Crystal; Space group; Theory; Remark; Result
AlN2Sc; P-3m1; PET-OMat-S (machine-learned potential); -; "conventional cell volume 119.9 Å³; number of formula units Z 3"
Sc2AsN; P4/mmm; r²SCAN; -; "conventional cell volume 65.11 Å³; number of atoms in the cell 4"
CuYZn; C2/m; r²SCAN; -; conventional cell volume (Z = 4) 222.4 Å³
Mn4O7; P-1; r²SCAN; -; conventional cell volume (Z = 2) 219.1 Å³
C2SiTa3; P63/mmc; r²SCAN; -; conventional cell volume (Z = 2) 153.5 Å³
MnP-type PdSi; Pnma; PBEsol; -; conventional cell volume (Z = 4) 116.3 Å³
Ca2MgMoO6; P-1; r²SCAN; -; conventional cell volume (Z = 2) 254.6 Å³
AgCo2Zn; C2/m; LDA; -; "conventional cell volume (Z = 2) 97.52 Å³; volume per atom 12.19 Å³"
C34H26; P-1; r²SCAN+D3(BJ); doubtful: the cell isn't fully relaxed; "conventional cell volume 563.5 Å³; number of atoms in the cell 60"
chalcopyrite copper indium telluride; -; PET-MAD-S 1.6 (machine-learned potential); -; "conventional cell volume 484.5 Å³; number of atoms in the cell 16"
VWB4; Pmmm; PBEsol; -; conventional cell volume (Z = 1) 49.21 Å³
BaGdPt2; Pmn21; r²SCAN; -; "conventional cell volume 207.9 Å³; number of formula units Z 2"
FLa2NTe; C2/m; PBEsol; -; "conventional cell volume 453.4 Å³; number of atoms in the cell 20; volume per atom 22.67 Å³"
TlPdBr3; C2/c; r²SCAN+rVV10; -; "conventional cell volume 599.2 Å³; number of formula units Z 4"
GeMgSe2; R-3m; PBEsol; -; conventional cell volume (hexagonal axes, Z = 3) 254.9 Å³
HfN6Ti2Zn3; P3m1; PBEsol; -; "conventional cell volume 131.2 Å³; number of atoms in the cell 12"